We ran r2SCAN+U on rubidium nickel manganese chloride (Rb2NiMnCl6) (P4/mmm, #123) and found that its magnetic moment per atom is 0.00 Bohr magnetons per atom.